zinc-blende aluminum antimonide, +1.5% uniaxial strain along [111] by optB88-vdW -> calculated bandgap energy 1.12 eV; vs experiment: unstrained AlSb (sphalerite, F-43m): band gap 1.6 eV (298 K)
KLi₃I₄ (I4̄2m) by r2SCAN meta-GGA -> calculated bandgap energy 4.55 eV
CeHg₂ (P6/mmm) by r2SCAN meta-GGA -> calculated bandgap energy 0.00 eV
Li2MoO3(TeO3) (P-3) by r²SCAN+rVV10 -> calculated bandgap energy 3.55 eV
R-niobium pentoxide, -2% biaxial strain in the (001) plane by WC (remark: doubtful: the result may owe much to the strain of another method's geometry) -> calculated bandgap energy 2.57 eV; vs experiment: unstrained Nb2O5 (amorphous): band gap 3.4 eV
Si2N2O (Cmc21), at 4 GPa by HSE06@PBE -> calculated bandgap energy 6.81 eV
Pb3Ge2Te5 (R-3m), -1% biaxial strain in the (10-10) plane by DFT (PBEsol) -> calculated bandgap energy 0.42 eV
AlOI (Pmmn) by HSE06 hybrid DFT -> calculated bandgap energy 3.09 eV
PbCN₂ (lead cyanamide) (Pnma) by HSE06 hybrid DFT -> calculated bandgap energy 2.56 eV
LiAsO3 (R3c), no spin by DFT (PBE) -> calculated bandgap energy 1.53 eV
BaPtS₂ (P4/mbm) by HSE06 hybrid DFT -> calculated bandgap energy 1.77 eV
Li₈PbO₆ (octalithium plumbate) (R3̄) by DFT-LDA -> calculated bandgap energy 2.48 eV